SrCu2P4 [I4/mmm] by r²SCAN → volume 18.4 Å³/atom
orthorhombic Ti9Se2 (010)/orthorhombic PtO2 (100) interface by r2SCAN+rVV10 with HSE06 band edges (remark: this method failed a lab check: a barrier's change between two metals on one substrate) → electron barrier 0.98 eV, hole barrier 1.14 eV
Sr3Al3Ge2SbO14 [P321], Mn(Sb) by r2SCAN with HSE06 band edges (remark: further charges may be stable) → emission width at 300 K (electron capture at charge 0) 0.59 eV
tantalum(V) oxide (Ta2O5) [Cmmm], P = 6 GPa by HSE06 → calculated band gap 3.62 eV [measured: Ta2O5 (phase not stated) at ambient pressure: band gap = 4.0 eV]
ScNi3Cu2 [P63mc], (20-21) surface, without spin polarization by r²SCAN → surface energy 2.01 J/m2
P3N5 [P21/c] by GGA-PBEsol → magnetic moment 0.00 μB/atom
tetragonal Nb3Si (110)/fcc Rh (111) stack by r2SCAN+rVV10 → work of separation 5.91 J/m², shortest distance across 2.43 Å, contact potential -0.714 eV
Al0.58Hf0.21Nb0.21Ox glass by r2SCAN+rVV10 (remark: a learned potential made the glass) → density 5.144 g/cm³, Young's modulus 142.453 GPa, mean coordination of the cations 5.274, mean bond length 1.927 Å, formation energy -3.234 eV/atom
rutile SnO2 [P42/mnm], interstitial Ti by HSE06 → zero phonon line (hole capture at charge +3) 1.82 eV, relaxation energy (hole capture at charge +3) 1.03 eV, mean phonon energy (hole capture at charge +3) 72 meV, lower bound on the Huang Rhys factor (hole capture at charge +3) 14.3, classical barrier to nonradiative capture (hole capture at charge +3) 0.15 eV, emission peak if radiative (hole capture at charge +3) 0.79 eV
Pu2Pt2Sn [P4/mbm] by r²SCAN → mean Bader charge (Pu) 1.42 e, mean Bader charge (Pt) -1.32 e, mean Bader charge (Sn) -0.21 e
La3IrAs [Cmcm] by r2SCAN+rVV10 → density 7.78 g/cm³
Tm6UO12 [R-3], interstitial H, in the growth that favours it most by r2SCAN with HSE06 band edges (remark: further charges may be stable) → formation energy with Fermi level at valence band top (charge +1) -1.78 eV, formation energy with Fermi level at valence band top (charge 0) 0.90 eV, formation energy with Fermi level at valence band top (charge -1) 4.83 eV
BaSm2PdO5 [P4/mbm] by r²SCAN → shear modulus 64.9 GPa, Young's modulus 169 GPa, Poisson ratio 0.30, density 7.92 g/cm³, hydrostatic bulk modulus 140 GPa, universal anisotropy index 0.23
Y2PdGe [P21/m] by MACE-MPA-0 (machine-learned potential) (remark: without LO-TO splitting) → highest zone-center phonon 166 cm-1
La2PdAl4Ge2 [I4/mmm] by r²SCAN → nearest neighbours (Pd–Al) 2.56 Å, nearest neighbours (Al–Ge) 2.80 Å, nearest neighbours (La–Ge) 3.12 Å
MgVO3 [Pnma] by r2SCAN+U → elastic constant (C44) 106 GPa, elastic constant (C55) 133 GPa, elastic constant (C66) 95.8 GPa
AgNbS4 [P1] by r²SCAN → mean Bader charge (Ag) 0.46 e, mean Bader charge (Nb) 1.73 e, mean Bader charge (S) -0.55 e
Ti8Rh3Pd [P4/mmm] by r²SCAN → unscreened plasma energy of free electrons 3.61 eV, least unscreened plasma energy over polarisations 2.54 eV, lowest plasmon 11.23 eV, sunlight absorbed by an opaque piece 39 %, daylight through a 10 nm film 15 %, width of hyperbolic range 0.00 eV
Na2Co2MnO6 [C2/m] by r2SCAN+U → mean Bader charge (Na) 0.88 e, mean Bader charge (Co) 1.48 e, mean Bader charge (Mn) 1.98 e, mean Bader charge (O) -1.12 e
ErIrGe [Pnma] by r²SCAN (remark: 4f levels left out) → calculated band gap with spin-orbit coupling 0.00 eV
tellurium dioxide (TeO2) [P-421m] by HSE06+D3(BJ) → calculated band gap 3.88 eV [measured: TeO2 (amorphous): optical gap = 3.37 eV]
SrGa2O4 [C2] by HSE06 → calculated least direct gap 4.66 eV, calculated band gap with spin-orbit coupling 4.66 eV [measured: SrGa2O4 (phase not stated): optical gap = 4.7 eV (optical absorption)]
Ba3Ti3O6(BO3)2 [P-62m] by r²SCAN → electron mass (in the ab plane) 2.8 m_e, electron mass (along c) 0.58 m_e
Ba5Mg3 [P4/mmm] by r²SCAN → calculated band gap 0.00 eV
ZnCoO(PO4) [P-1] by r2SCAN+U shifted to the HSE06 gap → refractive index at long wavelengths 1.98, electronic permittivity 3.93, refractive index at 589 nm 2.09, birefringence at long wavelengths 0.393, birefringence at 589 nm 0.554, Abbe number 9.2
amorphous Sn69Zn31 oxide by r2SCAN+rVV10 (remark: a learned potential made the glass) → density 6.309 g/cm³, Young's modulus 118.132 GPa, mean coordination of the cations 5.416, mean bond length 2.048 Å, formation energy -1.709 eV/atom
IrMn7 [Fm-3m], uniaxial strain ε = -0.5% along [001] by GGA-PBEsol → density of states within about 0.2 eV of the Fermi level 1.513 states/eV per atom, largest spin moment on one atom 0.000 μB, energy relative to the unstrained cell 0.235 meV/atom, uniaxial stress, positive in tension -1.387 GPa
InSiTe3 [P-31m], +1% (0001) biaxial strain by rev-vdW-DF2 → calculated smallest direct gap 0.573 eV
LiNi2P3O10 [P21/m] by r2SCAN+U → field gradient Vzz (Li) 0.29 ×10²¹ V/m², field gradient's asymmetry (Li) 0.54, quadrupole coupling size (Li) 0.281 MHz, highest NQR line (Li) 0.147 MHz, field gradient Vzz (Ni) -1.09 ×10²¹ V/m², field gradient's asymmetry (Ni) 0.94
SmRh2Si2 [I4/mmm] by r²SCAN (remark: metallic, and in good metals electrons carry most of the heat) → bulk over shear modulus 1.66, longitudinal sound speed 5.90 km/s, transverse sound speed 3.41 km/s, mean sound speed 3.78 km/s, Debye temperature 441 K, minimum lattice thermal conductivity 1.1 W/(m K)
Cs2TcBr4I2 [I4/mmm], (101) surface, 12.4 Å thick by r2SCAN+SOC → density of states within about 0.2 eV of the Fermi level 1.318 states/eV per atom
KNa2TlCl4 [P2/m] by PBEsol+D3 → volume 26.0 Å³/atom